Computed values

When F1 O4 P1 W1 in C2/c (for T = 300 K) is calculated with r2SCAN+U, the median phonon MFP for thermal transport is 14 nm, the median heat-carrier speed is 2.4 km s⁻¹ and the τ_median of heat-conducting phonons is 6.3 ps.
When Mg6Pd2Sn in Immm is calculated with r2SCAN, the plasma frequency is 4.11 eV, the Fermi velocity v_F (rms) is 5.78 ×10⁵ m/s, the electrical resistivity times electron MFP is 18.5 ×10⁻¹⁶ Ω m², the plasma frequency along the direction where it is lowest is 3.81 eV, the maximum plasma energy ħω_p is 4.43 eV and the ρλ along the most favorable axis is 16.4 ×10⁻¹⁶ Ω m².
We ran r2SCAN on the O 1s core level of CaV4O9 in P4/n (reference: IrO2, in space group 136) and found that its binding energy relative to the valence band maximum is 530.22 eV, its chemical shift of the core level is 0.22 eV, its core-level shift in the initial-state approximation is -1.09 eV and its core-level shift due to final-state effects is 1.32 eV.
When Cu1 Ni1 S1 Se1 in R3m is calculated with r2SCAN, the Cu 3d electron count per atom (filled states) is 9.6, the centre of gravity of the occupied Cu 3d states with respect to the Fermi energy is -2.67 eV, the Ni 3d electron count per atom (filled states) is 8.6, the centre of gravity of the occupied Ni 3d states with respect to the Fermi energy is -2.34 eV, the Se 4p electron count per atom (filled states) is 4.6 and the centre of gravity of the occupied Se 4p states with respect to the Fermi energy is -3.79 eV.
When Ni at the Ti position (NiTi) in Ruddlesden-Popper Ca₃Ti₂O₇ is calculated with r2SCAN with HSE06 band edges, the zero-phonon line (ZPL) for electron capture at q = 0 is 2.08 eV, the Franck–Condon relaxation energy on electron trapping by the 0 charge state is 1.00 eV, the ⟨ħω⟩ (e⁻ capture, initial q = 0) is 79 meV, the lower bound on the HR factor for electron capture at charge 0 is 12.6 and the peak emission energy E_em for electron capture at charge 0 (if radiative) is 1.09 eV.
We ran r2SCAN+rVV10 on Bi1 S3 Te1 in P2₁/m and found that its formation enthalpy is -0.06 eV atom⁻¹.
When H migration by the interstitial mechanism in Si in Fd-3m (diamond-cubic, charge -1) is calculated with r2SCAN, the ΔE_m for 3D migration is 0.41 eV.
When the (21-30) surface of ZnGaAsPo in P63mc is calculated with r2SCAN, the γ_surf is 0.35 J m⁻².
When Al2 As4 Ba2 Ca1 in C2/m (for T = 300 K) is calculated with r2SCAN+rVV10, the κ_L ∥ a (within one 100 nm grain) is 1.4 W m-1 K-1, the κ_L along b in a single 100 nm grain is 3.2 W m-1 K-1 and the lattice thermal conductivity along the c axis within a single 100 nm grain is 1.3 W m-1 K-1.
When a vacancy on the O sublattice (VO) in Cu1 O1 Sb1 Se2 Sr1 in P2₁/m (growth conditions giving the lowest defect formation energy) is calculated with r2SCAN with HSE06 band edges (remark: further charges may be stable), the E_f(q = 0, E_F = E_VBM) is 1.48 eV.
When CsRb2Ir3S6 in Cm (+2% biaxial strain in the (001) plane) is calculated with MS-B86bl, the strain energy is 9.681 meV/atom and the average in-plane stress (tensile positive) is 3.514 GPa.
We ran r2SCAN on the (100) surface plane of Fe1 Mo1 V4 in P4/mmm (a half-occupied layer of V₂Fe termination above V₂Mo) and found that its work function φ is 3.61 eV.
When the Ti(0001)/ML h-BN junction is calculated with r2SCAN+rVV10, the unrelaxed work of separation W_sep is 1.672 J m⁻², the vertical separation d_z at the interface is 2.154 Å, the work function Φ of the contact is 4.703 eV and the VL shift on addition of the two-dimensional layer is -1.485 eV.
We ran r2SCAN with HSE06 band edges on vanadium at the Al position in Al2 As4 Ca3 in C2/c (growth conditions giving the lowest defect formation energy) and found that its energy of defect formation with the Fermi level at the gap centre is 0.54 eV.
When Th2CuAuAl6 in P4mm is calculated with r2SCAN, the plasma frequency is 2.76 eV, the Fermi velocity v_F (rms) is 3.66 ×10⁵ m/s, the electrical resistivity times electron MFP is 26.1 ×10⁻¹⁶ Ω m², the plasma frequency along the direction where it is lowest is 2.58 eV, the maximum plasma energy ħω_p is 2.84 eV and the ρλ along the most favorable axis is 25.1 ×10⁻¹⁶ Ω m².
We ran r2SCAN on Au1 Cr2 H1 S4 in P6̄m2 and found that its ⟨V_Bader⟩(Au) is 25.8 Å^3, its ⟨V_Bader⟩(Cr) is 9.6 Å^3, its ⟨V_Bader⟩(H) is 4.1 Å^3 and its ⟨V_Bader⟩(S) is 22.9 Å^3.
We ran HSE06 with spin-orbit coupling where it matters, over all directions on Bi1 F20 Sb3 in C2 and found that its conduction-band effective mass is 2.73 m_0.
We ran r2SCAN+rVV10 on C₁₅H₁₄N₂OS₂ in P1̄ and found that its formation enthalpy is -0.08 eV atom⁻¹.
When MnFe2Sn3 in Cmmm is calculated with r2SCAN, the plasma frequency is 4.34 eV, the Fermi velocity v_F (rms) is 4.64 ×10⁵ m/s, the electrical resistivity times electron MFP is 14.2 ×10⁻¹⁶ Ω m², the plasma frequency along the direction where it is lowest is 4.01 eV, the maximum plasma energy ħω_p is 4.79 eV and the ρλ along the most favorable axis is 13.5 ×10⁻¹⁶ Ω m².
We ran r2SCAN on Nb3 Ta1 V8 in P3m1 (remark: metallic, and in good metals electrons carry most of the heat) and found that its ratio of bulk modulus to shear modulus is 4.31, its speed of sound (longitudinal) is 5.72 km s⁻¹, its speed of sound (transverse waves) is 2.41 km s⁻¹, its Debye sound velocity v_D is 2.72 km s⁻¹, its Debye temp. is 329 K and its minimum lattice thermal conductivity is 0.96 W m-1 K-1.
When SrAgRhF6 in P312 is calculated with r2SCAN, the ratio of bulk modulus to shear modulus is 3.89, the speed of sound (longitudinal) is 4.10 km s⁻¹, the speed of sound (transverse waves) is 1.79 km s⁻¹, the Debye sound velocity v_D is 2.03 km s⁻¹, the Debye temp. is 240 K and the minimum lattice thermal conductivity is 0.68 W m-1 K-1.
When As1 Pd1 Y1 in P6₃/mmc is calculated with r2SCAN, the ⟨V_Bader⟩(Y) is 15.2 Å^3, the ⟨V_Bader⟩(Pd) is 21.4 Å^3 and the ⟨V_Bader⟩(As) is 23.5 Å^3.
We ran r2SCAN+rVV10 with HSE06 band edges on MgBr₂(0001) deposited on ZnSe(111)A, fit 2 and found that its VBO (MgBr₂ − ZnSe) is -2.92 eV and its CBO (MgBr₂ − ZnSe) is 0.195 eV.
When K1 O10 V4 in Cmcm is calculated with r2SCAN, the nearest-neighbour bond length d(V–O) is 1.59 Å and the nearest-neighbour bond length d(K–O) is 2.84 Å.